DFT results

Compound; Space group; System; Method; Remark; Result; measured
LuF3 (lutetium fluoride); R-3c; -; r2SCAN+U+rVV10; -; density 5.99 g/cm³; LuF3 (Pnma): density = 8.3 g/cm³
nickel chloride NiCl; Fm-3m; -; DFT-LDA; -; "average DOS within approximately ±0.2 eV of the Fermi level 0.833 states/eV per atom; avg. Fermi velocity vF 4.627 10⁵ m/s; highest spin moment of any atom 0.000 μB"; -
CdPbO3; R-3c; -; r2SCAN meta-GGA; -; "density 8.370 g/cm³; average nearest-neighbor distance 2.097 Å; a 5.894 Å; length of lattice vector c 14.55 Å; average nearest-neighbor distance at the 3-coordinate Pb site 2.053 Å"; -
rock-salt lanthanum monosulfide; -; under biaxial strain of -1.6% in the (001) plane; PET-OMat-S (machine-learned potential); -; lowest zone-center optical phonon frequency (negative if imaginary) 245.3 1/cm; -
zirconium titanium carbide Zr4TiC5; C2/m; neutral V_Zr (site 1 of 2), vs. pure elements, 30 atoms/cell; PET-OMAD-S (machine-learned potential); -; defect formation energy 9.4 eV; -
BeH2 (beryllium hydride); P42/mnm; -; DFT-LDA; -; lowest zone-center optical phonon frequency (negative if imaginary) 249.1 1/cm; -
lithium scandium indium oxide Li2ScInO4; I-4m2; Mn_Li (site 1 of 2), sublattice concentration 1/8; DFT (PBEsol); doubtful: the moment doesn't fit the electron count, so bands are partly filled on this k-mesh; "net spin magnetization integrated over the cell 4.867 μB; highest spin moment of any atom 4.023 μB"; -
Pt2Al3 intermetallic; P-3m1; uniaxial strain ∥ [0001]: +1%, transverse dimensions constant; DFT (PBEsol); -; resistivity ρ at 300 K 6 μΩ·cm; -